Calculated properties

DFT (r2SCAN) predicts that ordered Ta0.5Nb0.5C (I4_1/amd, no. 141) has a unit-cell volume (16 atoms) of 178.9 Å³.
DFT (PBEsol) predicts that Cu2InScSe3S (P1) has a unit-cell volume (Z = 1) of 182.9 Å³.
DFT (r2SCAN) predicts that Ag4V (C2/m, no. 12) has a cell volume of 170.2 Å³ and a number of formula units Z of 2.
r²SCANh predicts that Fe2(SeO3)3 (P63/m) has a cell volume V of 398.4 Å³ and a number of atoms in the cell of 28.
DFT (r2SCAN) predicts that InCu2Zr2 (P4_2/mnm, no. 136) has a unit cell volume of 356.8 Å³, a number of formula units Z of 4 and a volume per atom of 17.84 Å³.
r²SCAN+SOC predicts that AlMoSi (Fdd2, no. 43) has a cell volume V of 340.4 Å³, a number of atoms in the cell of 24 and a volume per atom of 14.18 Å³.
r²SCANh predicts that In5LiSe4S4 (F-43m, no. 216) has a volume of the conventional unit cell (Z = 4) of 1334 Å³ and a volume per atom of 23.83 Å³.
MACE-MPA-0+D3(BJ) (machine-learned potential) gives ZrGeO4 (I-4m2) a conventional cell volume (Z = 2) of 153.3 Å³ and a volume per atom of 12.77 Å³.
hybrid DFT (HSE06) gives strontium zirconate (SrZrO3) (Imma, no. 74) a volume of the conventional unit cell (Z = 4) of 276.6 Å³.
DFT (r2SCAN) predicts that ScAg3GeO5 (R-3m, no. 166) has a conventional cell volume (hexagonal axes, Z = 6) of 784.2 Å³.
DFT (r2SCAN) predicts that GaCu2Ca5 (I4/mcm, no. 140) has a unit-cell volume (32 atoms) of 878.1 Å³ and a volume per atom of 27.44 Å³.
DFT (PBEsol) predicts that Y7GaN8 (P-6m2) has a volume of the conventional unit cell of 258.7 Å³, a number of formula units Z of 1 and a volume per atom of 16.17 Å³.
DFT (PBEsol) predicts that Cr2Co3Cu (P4/mmm) has a unit cell volume of 63.18 Å³ and a number of atoms in the cell of 6.
SevenNet-0 (machine-learned potential) predicts that CoMoNb (P2/m, no. 10) (remark: doubtful: it relaxed to a cell whose proportions differ from the given one's by over 8%) has a unit cell volume of 89.36 Å³ and a number of atoms in the cell of 6.
r²SCAN+SOC predicts that GaIn2Mg3Ca3 (P-62m, no. 189) has a unit-cell volume (9 atoms) of 236.6 Å³.
DFT (PBEsol) gives Ti4C2SnPb (P2/m, no. 10) a unit cell volume (8 atoms) of 120.3 Å³.
HSE12s+SOC predicts that Ga2Pt4TaSc (P-6m2, no. 187) has a unit cell volume of 132.0 Å³ and a number of formula units Z of 1.
DFT (PBEsol) gives ordered Sn0.5Si0.25Ge0.25O2 (C2, no. 5) a conventional cell volume of 376.4 Å³ and a number of atoms in the cell of 24.
DFT (r2SCAN) gives ErAl3Ge3 (R-3) a cell volume V (hexagonal axes) of 903.4 Å³, a number of formula units Z of 6 and a volume per atom of 21.51 Å³.
r²SCAN+rVV10 predicts that ZnNa4P2 (R-3m, no. 166) has a unit cell volume (hexagonal axes, Z = 3) of 514.7 Å³ and a volume per atom of 24.51 Å³.
DFT (LDA) gives CaRu2S4O2 (C2) a unit cell volume of 284.2 Å³ and a number of formula units Z of 2.
PET-MAD-S 1.6 (machine-learned potential) predicts that GaAgNBr (R3m, no. 160) has a cell volume (hexagonal axes, 12 atoms) of 207.0 Å³.
MS0 predicts that MoV2Ti (F-43m, no. 216) has a cell volume of 233.0 Å³ and a number of formula units Z of 4.
DFT (LDA) predicts that CZTS (Cu2ZnSnS4) (I-42m, no. 121) has a conventional cell volume of 303.9 Å³ and a number of atoms in the cell of 16.